Calculated properties

- triclinic AsIn3Te6 in P-1, No. 2, start: r²SCAN: G0W0@r²SCAN lowest direct E_g^QP (G0W0 from r2SCAN) 1.03 eV, energy of the minimum direct gap above E_g in r²SCAN-based G₀W₀ 0.20 eV
- rhombohedral Fe2MnO24P6Sb2 in R-3, No. 148: r²SCAN+U u_rms of P along c at 298 K 0.073 Å, rms thermal displacement of P atoms normal to the c axis at 298 K 0.066 Å, u_rms of O along c at 298 K 0.117 Å, rms thermal displacement of O atoms normal to the c axis at 298 K 0.105 Å
- tetragonal Al4Ir3La2Ni in P-4m2, No. 115: DFT-r2SCAN number of 5d electrons per iridium atom in filled states 8.2, occupied Ir 5d band center relative to the Fermi level -2.91 eV, number of 3p electrons per aluminum atom in filled states 2.0, occupied Al 3p band center relative to the Fermi level -3.42 eV
- La2Sc2HfZrPt4 in C222, +2.25% shear strain between [100] and [001]: AM05 density of states within about 0.2 eV of the Fermi energy 0.851 states/eV per atom